Simulation summary

* KInP in P-1: PET-MAD-S 1.6+D3(BJ) (machine-learned potential) cell volume (Z = 2) 170.7 Å³, volume per atom 28.45 Å³
* WMoS4 in P-6m2: rev-vdW-DF2 unit cell volume 107.5 Å³, number of formula units Z 1
* demicheleite-(I) (bismuth sulfoiodide): PBE+D3(BJ) conventional cell volume (12 atoms) 358.3 Å³, volume per atom 29.86 Å³
* Ge7Si2C3 in P3m1: PET-OMAD-S (machine-learned potential) unit-cell volume 194.3 Å³, number of atoms in the cell 12, volume per atom 16.19 Å³
* MgZnGe in F-43m: GAM unit cell volume 247.3 Å³, number of atoms in the cell 12, volume per atom 20.61 Å³
* Al3S4 in Fd-3m: DFT-r2SCAN unit cell volume (Z = 8) 1007 Å³
* Zr2B2S in P63/mmc: r2SCAN+rVV10 cell volume (10 atoms) 131.6 Å³
* Cs2MoO2S2 in C2/c: DFT-r2SCAN cell volume V (Z = 4) 815.3 Å³, volume per atom 29.12 Å³
* YRuGa5 in P4/mmm: vdW-DF3-opt2 unit cell volume 126.4 Å³, number of formula units Z 1
* KLiSiF6 in Cmc21: DFT-r2SCAN unit cell volume 444.6 Å³, number of formula units Z 4, volume per atom 12.35 Å³
* CuAu-ordered AlGaN2 in P-4m2: SevenNet-l3i5+D3(BJ) (machine-learned potential) conventional cell volume 43.72 Å³, number of formula units Z 1
* ZnGeNAs in P3m1: PBE+D3 unit-cell volume 67.37 Å³, number of formula units Z 1